formula	space group	functional	result
Zn₄Se₃O	P-43m	DFT (PBE)	cell volume 162.7 Å³; number of formula units Z 1; volume per atom 20.33 Å³
lithium indium telluride	R3m	MACE-MPA-0 (machine-learned potential)	cell volume (hexagonal axes) 400.9 Å³; number of formula units Z 3